Simulation summary

Formula & Symmetry & Case & Theory & Remark & Result \\
\hline
tetragonal LaAuSb2 & P4/nmm, #129 & - & r2SCAN & - & lowest q = 0 optical phonon frequency ν_opt (minus sign if imaginary) 28.26 cm-1 \\
rhombohedral Hg4BeSeTe4 & R3m, #160 & - & PET-OMAD-S (machine-learned potential) & - & lowest q = 0 optical phonon frequency ν_opt (minus sign if imaginary) 13.65 cm-1 \\
tetragonal Sr2CaRuS6 & I4/m, #87 & - & r2SCAN & - & lowest q = 0 optical phonon frequency ν_opt (minus sign if imaginary) -62.23 cm-1 \\
cubic MgO2 & Pa-3, #205 & +1.5% uniaxial strain along [001] & HSE06 & - & lowest q = 0 optical phonon frequency ν_opt (minus sign if imaginary) 224.8 cm-1 \\
tetragonal La2Pd2PSbO2 & P4mm, #99 & - & r2SCAN & - & lowest q = 0 optical phonon frequency ν_opt (minus sign if imaginary) 51.16 cm-1 \\
tetragonal Ca2LaNbO6 & I4/m, #87 & - & MACE-MPA-0 (machine-learned potential) & - & lowest q = 0 optical phonon frequency ν_opt (minus sign if imaginary) -192.2 cm-1 \\
MgCdZn3S5 & R3m & -2% biaxial strain in the (0001) plane & PBEsol & - & lowest q = 0 optical phonon frequency ν_opt (minus sign if imaginary) 30.98 cm-1; average high-frequency dielectric constant 5.734; mean long-wavelength refractive index 2.395; Δn (ne − no) 0.021 \\
trigonal CdBeZn2S4 & P3m1, #156 & - & PET-OMat-S (machine-learned potential) & - & lowest q = 0 optical phonon frequency ν_opt (minus sign if imaginary) 42.02 cm-1 \\
orthorhombic Ga4NAs3 & Amm2, #38 & - & PBEsol & - & lowest q = 0 optical phonon frequency ν_opt (minus sign if imaginary) 52.28 cm-1 \\
RuCuAl & P4/nmm & on the lattice of FeCuAl & SevenNet-0 (machine-learned potential) & - & lowest q = 0 optical phonon frequency ν_opt (minus sign if imaginary) 122.8 cm-1 \\
ε-Cu3Sn & Pmmn, #59 & - & r2SCAN & - & lowest q = 0 optical phonon frequency ν_opt (minus sign if imaginary) 92.98 cm-1 \\
tetragonal SrCdAg5 & I-4m2, #119 & - & PET-OMat-S (machine-learned potential) & - & lowest q = 0 optical phonon frequency ν_opt (minus sign if imaginary) 55.93 cm-1 \\
tetragonal BaGa2Sb & P4mm, #99 & - & PET-OMat-S (machine-learned potential) & - & lowest q = 0 optical phonon frequency ν_opt (minus sign if imaginary) 67.44 cm-1 \\
tetragonal LiAgGa2Te4 & I-4, #82 & +3.6% uniaxial strain along [110] & PBEsol & - & lowest q = 0 optical phonon frequency ν_opt (minus sign if imaginary) 34.80 cm-1 \\
monoclinic C10H2Cl2O2S2 & P21/c, #14 & at 8 GPa & rVV10 & - & lowest q = 0 optical phonon frequency ν_opt (minus sign if imaginary) 14.17 cm-1 \\
CaAg2 & Imma & +3% biaxial strain in the (010) plane, other dimensions held & r2SCAN & - & lowest q = 0 optical phonon frequency ν_opt (minus sign if imaginary) 56.06 cm-1 \\
rhombohedral MgZnAsI & R-3m, #166 & - & rVV10 & - & lowest q = 0 optical phonon frequency ν_opt (minus sign if imaginary) 26.77 cm-1 \\
orthorhombic ZrPt2 & Immm, #71 & - & PBEsol & - & lowest q = 0 optical phonon frequency ν_opt (minus sign if imaginary) 86.92 cm-1 \\
Na4AuI2Cl & P2/m & - & MACE-MPA-0+D3(BJ) (machine-learned potential) & - & lowest q = 0 optical phonon frequency ν_opt (minus sign if imaginary) 28.86 cm-1 \\
monoclinic LaAgSe2 & P2/m, #10 & - & PBEsol & - & lowest q = 0 optical phonon frequency ν_opt (minus sign if imaginary) 56.92 cm-1 \\
monoclinic GeSi5 & C2/m, #12 & - & r2SCAN & - & lowest q = 0 optical phonon frequency ν_opt (minus sign if imaginary) 92.03 cm-1 \\
tetragonal Ca2MgNBi & P4/mmm, #123 & on the lattice of Ca2MgNSb & WC & - & lowest q = 0 optical phonon frequency ν_opt (minus sign if imaginary) 88.62 cm-1 \\
trigonal In2Ga2P3As & P3m1, #156 & - & PET-MAD-S 1.6 (machine-learned potential) & - & lowest q = 0 optical phonon frequency ν_opt (minus sign if imaginary) 46.43 cm-1 \\
AlCoIrNi & Pmmm & - & r2SCAN & doubtful & lowest q = 0 optical phonon frequency ν_opt (minus sign if imaginary) 151.4 cm-1 \\